LaNiAu2 (space group Cmcm) by PBEsol+DMFT -> electronic heat capacity coefficient γ 6.772 mJ/(mol K²)
Pd9Au2Bi (space group P4/mmm) by r2SCAN -> energy above hull 14 meV/atom, cohesive energy 3.96 eV/atom, states at Fermi level 0.75 per eV per atom, unenhanced Sommerfeld coefficient 21.2 mJ/(mol K²), density 13.45 g/cm³, formation energy with spin-orbit coupling -0.113 eV/atom
W2Mo (space group P-3m1) by r2SCAN -> energy above hull 6 meV/atom, cohesive energy 7.19 eV/atom, states at Fermi level 0.44 per eV per atom, unenhanced Sommerfeld coefficient 3.09 mJ/(mol K²), density 16.22 g/cm³, formation energy with spin-orbit coupling 0.009 eV/atom
NiPd4Cu (space group P4/mmm) by r2SCAN -> energy above hull 2 meV/atom, cohesive energy 4.21 eV/atom, states at Fermi level 0.67 per eV per atom, unenhanced Sommerfeld coefficient 9.48 mJ/(mol K²), density 11.06 g/cm³